First-principles data

rhombohedral Hg4CdSeTe4 (space group R3m) was studied in PET-OMAD-S (machine-learned potential), where its unit cell volume (hexagonal axes, 30 atoms) equals 1002 Å³.
Within rVV10, triclinic C14H8Hg2I4S6 (space group P-1) is found to have a cell volume V (34 atoms) of 608.2 Å³.
Within PET-OMat-S (machine-learned potential), tetragonal Co2NiPd (space group P4/nmm) is found to have a volume of the unit cell (8 atoms) of 96.38 Å³ and a volume per atom of 12.05 Å³.
MnTi2Cl6 (space group P-31m) was studied in r2SCANh, where its cell volume (Z = 1) equals 215.6 Å³ and its volume per atom equals 23.96 Å³.